First-principles data

[DFT-HSE06] delafossite CuRhO2 [R-3m], temperature: 300: κph at 300 K along the most thermally conductive direction, from the BTE at the HSE06 level = 117.57 W/(m·K), κL,avg (300 K, isotopically pure, BTE, HSE06) = 116.04 W/(m·K), 4-phonon scattering normalised by total scattering for heat-transporting modes at 300 K (phonon Boltzmann equation, HSE06 hybrid DFT) = 12.5 %, phonon mean free path at 50% cumulative lattice thermal conductivity at 300 K (BTE, HSE06) = 153.6 nm, BTE-calculated a-axis lattice thermal conductivity κL at T = 300 K at the HSE06 level = 117.57 W/(m·K), HSE06 phonon thermal conductivity in the b direction at 300 K from Boltzmann transport theory = 117.57 W/(m·K)
[DFT-HSE06] TbMoO4F [P21/c], temperature: 300: κph at 300 K along the most thermally conductive direction, from the BTE at the HSE06 level = 2.68 W/(m·K), κL,avg (300 K, isotopically pure, BTE, HSE06) = 2.39 W/(m·K), 4-phonon scattering normalised by total scattering for heat-transporting modes at 300 K (phonon Boltzmann equation, HSE06 hybrid DFT) = 15.8 %, phonon mean free path at 50% cumulative lattice thermal conductivity at 300 K (BTE, HSE06) = 24.3 nm, BTE-calculated a-axis lattice thermal conductivity κL at T = 300 K at the HSE06 level = 2.48 W/(m·K), HSE06 phonon thermal conductivity in the b direction at 300 K from Boltzmann transport theory = 2.17 W/(m·K)